First-principles data

Q: What does r²SCAN give for Na2TiV2S6 in C2/m?
A: The average volume per atom is 19 Å^3/atom.

Task: estimate the r²SCAN result for Gd3AlS6 in Cmc2_1, #36.
Answer: energy separation to the next valence band of the same spin 0.00 eV

Task: estimate the r²SCAN result for Ti3Zn2O in P4_132, #213.
Answer: average volume per atom 13 Å^3/atom

Q: What does TPSS give for BaLaNi2Sb2 in P-3m1, #164?
A: The D(E) averaged from about 0.2 eV below to about 0.2 eV above EF is 0.609 states/eV per atom.

Task: estimate the r²SCAN result for RbPuF6 in R-3.
Answer: energy separation to the next valence band of the same spin 0.00 eV and energy separation between the spin-up and spin-down valence-band maxima 1.43 eV

Task: estimate the HSE result for SrVF6 in R-3m, #166.
Answer: lowest zone-center optical phonon frequency (negative if imaginary) -512.0 1/cm

Q: What does r2SCAN+U+rVV10 give for TlFe2PdBr8 in Cm?
A: The VB effective density of states at 300 K is 9.2e+19 per cm³, the energy separation to the next valence band of the same spin is 0.20 eV and the energy separation between the spin-up and spin-down valence-band maxima is 0.51 eV.

Task: estimate the GGA-PBEsol result for NaInTe2 in R-3m.
Answer: bulk modulus B0 32 GPa

Task: estimate the r²SCAN result for InGaF4 in C2/m.
Answer: average volume per atom 15 Å^3/atom

Task: estimate the HSE result for RbPuTiCl6 in C2/c, #15.
Answer: theoretical band-gap energy 1.7 eV

Task: estimate the r²SCAN result for YCd4O(BO3)3 in Cm, #8.
Answer: effective hole mass parallel to b 2.1 m0, mh* (28° from c*) 2.4 m0 and hole effective mass at 6° from [10−1] 12 m0

Task: estimate the r2SCAN+rVV10 result for H5BNCl in Cmc2_1, #36.
Answer: ΔE_hull 25 meV/atom, cohesive energy per atom 3.56 eV atom⁻¹ and ρ 1.39 g/cm3

Q: What does r2SCAN+U give for CsKWF6 in P-31c, #163?
A: The average Bader volume of Cs is 38.0 Å³, the average Bader volume of K is 20.1 Å³, the average Bader volume of W is 11.4 Å³ and the average Bader volume of F is 17.5 Å³.

Task: estimate the r2SCAN+SOC result for TiTaPd6 in P4/mmm, #123.
Answer: orbital moment of Ti for c-axis magnetisation 0.023 Bohr magnetons

Task: estimate the r²SCAN result for Sc4TiPd5 in P4/mmm, #123.
Answer: bulk modulus −V(∂P/∂V) 126 GPa

Q: What does r2SCAN+rVV10 give for TlYS2 in R-3m, #166?
A: The closest Y–S contact distance is 2.75 Å and the closest Tl–S contact distance is 3.21 Å.

Task: estimate the r2SCAN+U result for Fe5O7 in F-43m, #216.
Answer: bulk modulus B0 144 GPa

Q: What does DFT-LDA give for Ru2As3Bi in Pm, #6?
A: The average volume per atom is 18 Å^3/atom.

Task: estimate the r²SCAN result for Ir2TaSi in Cmcm, #63.
Answer: interband ε2 at 0.5 eV 18, interband ε2 at 0.75 eV 19, interband ε2 at 1 eV 22, interband ε2 at 1.25 eV 22, interband ε2 at 1.5 eV 20 and interband ε2 at 2 eV 28

Task: estimate the r2SCAN+rVV10 result for Fddd TiGe2(111) on Im-3m Cr(100).
Answer: work of separation W_sep 2.88 J m⁻², shortest distance across the interface 2.45 Å and work function difference (TiGe2 minus Cr) 0.64 eV

Q: What does GGA-PBEsol give for a (001)-oriented IrCo6Ni5 surface in Immm, #71 (slab thickness = 15.7 Å)?
A: The work function is 4.8 eV.

Task: estimate the PBE0 result for the (H_{i} + Si_{Y}) complex in cubic Y2O3.
Answer: (2+/0) transition level above the valence band 3.95 eV

Q: What does r2SCAN+rVV10 give for P-31c Ti6O(10-11) on P63/mmc Ru(10-11)?
A: The work of separation W_sep is 5.84 J m⁻², the shortest distance across the interface is 2.31 Å and the work function difference (Ti6O minus Ru) is -1.51 eV.

Task: estimate the r2SCAN+U result for CoV3O8 in P1, #1.
Answer: energy separation to the next valence band of the same spin 1.05 eV

Q: What does r2SCAN+rVV10 give for LiBiHg2S4 in I-42m, #121?
A: The ΔE_hull is 108 meV/atom, the cohesive energy per atom is 2.69 eV atom⁻¹, the ρ is 6.04 g/cm3 and the SOC-corrected formation energy is -0.417 eV atom⁻¹.

Task: estimate the r²SCAN result for hyperkagome Na4Ir3O8.
Answer: ρ 7.27 g/cm3, ΔE vs. competing phases 24 meV/atom and cohesive energy per atom 4.50 eV atom⁻¹

Q: What does r2SCAN+rVV10 give for CsPb2F5 in I4/mmm, #139?
A: The hole effective mass in the ab plane is 0.70 m0.

Q: What does r²SCAN give for the (111) surface of NiCuZn2 in P4/mmm (remark: on (111), nearest to Ni)?
A: The Ea(H2(g) dissociative adsorption, r2SCAN) is 0.21 eV.

Task: estimate the r²SCAN result for CsRb2YF6 in C2/m.
Answer: closest Y–F contact distance 2.17 Å, closest Rb–F contact distance 2.78 Å and closest Cs–F contact distance 2.89 Å

Task: estimate the HSE result for Li6LuN3 in R-3m.
Answer: heat of formation -0.6 eV atom⁻¹

Q: What does r²SCAN give for Ac2InSbO7 in Imma?
A: The heat of formation is -2.7 eV atom⁻¹.

Q: What does r2SCAN+SOC give for WCrMn2Fe2Al2 in P-4m2, #115?
A: The orbital moment of Cr for c-axis magnetisation is -0.022 Bohr magnetons, the orbital moment of Fe for c-axis magnetisation is 0.093 Bohr magnetons and the Fe orbital magnetic moment (spin quantization axis along a) is 0.074 Bohr magnetons.